Simulation summary

r²SCAN predicts that LiWO3 (P-1) has a unit cell volume (10 atoms) of 106.6 Å³ and a volume per atom of 10.66 Å³. r²SCAN predicts that WIrZn (P4/nmm) has a unit cell volume of 87.18 Å³ and a number of formula units Z of 2. CHGNet 0.3.0 (machine-learned potential) predicts that GaAl4As4Sb (R3m) has a unit cell volume (hexagonal axes) of 740.1 Å³, a number of atoms in the cell of 30 and a volume per atom of 24.67 Å³. GGA-PBEsol predicts that Fe (I4/mmm) has a unit cell volume of 20.49 Å³, a number of atoms in the cell of 2 and a volume per atom of 10.25 Å³. PET-MAD-S 1.6 (machine-learned potential) predicts that Zr3HfO8 (I-42m) has a unit cell volume of 270.2 Å³, a number of formula units Z of 2 and a volume per atom of 11.26 Å³. LDA gives Ti2Se (P63/mmc) a unit cell volume of 99.35 Å³, a number of formula units Z of 2 and a volume per atom of 16.56 Å³. r2SCAN-L predicts that Hf5TiS6 (P-62m) has a unit cell volume (12 atoms) of 201.4 Å³ and a volume per atom of 16.78 Å³. optB88-vdW gives Cd4HgS5 (R3m) a unit cell volume (hexagonal axes, 30 atoms) of 781.2 Å³ and a volume per atom of 26.04 Å³. vdW-DF2 gives CoNiCuIn (Pmmm) a unit cell volume of 59.14 Å³, a number of atoms in the cell of 4 and a volume per atom of 14.79 Å³. GGA-PBEsol predicts that K2PbSeTe (P21/m) has a unit cell volume of 400.3 Å³ and a number of atoms in the cell of 10. TM predicts that TaB4 (P63/mmc) has a unit cell volume of 86.05 Å³ and a number of atoms in the cell of 10. r²SCAN gives Lu3FeSb (Pm-3m) a unit cell volume of 122.6 Å³, a number of formula units Z of 1 and a volume per atom of 24.52 Å³. r2SCAN+rVV10 predicts that CuNbCl6 (R3) has a unit cell volume (hexagonal axes) of 573.6 Å³ and a number of formula units Z of 3. GGA-PBEsol gives Sr2B2SiO7 (P-421m) a unit cell volume of 266.3 Å³ and a number of formula units Z of 2. MACE-MPA-0 (machine-learned potential) predicts that UCuSb (P63/mmc) has a unit cell volume (Z = 2) of 119.3 Å³. r2SCAN+rVV10 gives Ca2HgF6 (R-3m) a unit cell volume (hexagonal axes) of 384.2 Å³ and a number of atoms in the cell of 27. optB88-vdW predicts that HfWN2 (P-6m2) has a unit cell volume of 43.58 Å³ and a number of atoms in the cell of 4. MACE-MPA-0 (machine-learned potential) predicts that WAs2 (P63/mmc) (remark: doubtful: it relaxed to a cell whose proportions differ from the given one's by over 8%) has a unit cell volume of 113.3 Å³ and a number of formula units Z of 2. PET-OMAD-S (machine-learned potential) predicts that Li6YLuP4 (C2/m) has a unit cell volume (24 atoms) of 369.0 Å³. PET-OMat-S (machine-learned potential) predicts that InGaZnO4 (R3m) has a unit cell volume (hexagonal axes) of 255.7 Å³, a number of atoms in the cell of 21 and a volume per atom of 12.18 Å³. HSE gives Cr7Ge (Pm-3) a unit cell volume (Z = 1) of 91.42 Å³. vdW-DF2 gives V3PtS3Se5 (P3m1) a unit cell volume of 272.4 Å³ and a number of formula units Z of 1. r²SCAN gives Zn4O3S (I-42m) a unit cell volume (Z = 2) of 214.6 Å³. LDA gives Ni2CuIn3 (Cmmm) a unit cell volume of 198.9 Å³, a number of atoms in the cell of 12 and a volume per atom of 16.58 Å³. GGA-PBE predicts that Li2TaNbSe6 (R3) has a unit cell volume (hexagonal axes, 30 atoms) of 668.8 Å³ and a volume per atom of 22.29 Å³. r²SCAN gives TaTiMo3 (I4mm) a unit cell volume (10 atoms) of 160.7 Å³. GGA-PBEsol gives BeHg3TeSe3 (Cm) a unit cell volume (Z = 2) of 430.6 Å³. LDA predicts that Zn2SeTe (Pmmn) has a unit cell volume of 163.5 Å³ and a number of formula units Z of 2. PBE+U predicts that AgTlCrO3 (Pnma) has a unit cell volume of 342.2 Å³ and a number of atoms in the cell of 24. PET-OMat-S (machine-learned potential) predicts that Cd2AsBr (R3m) has a unit cell volume (hexagonal axes, Z = 3) of 397.5 Å³. GGA-PBEsol gives CuAu-I ordered InGaAs2 a unit cell volume of 101.5 Å³, a number of formula units Z of 1 and a volume per atom of 25.38 Å³. r²SCAN gives Pb2O3 (P21/c) a unit cell volume (20 atoms) of 312.6 Å³.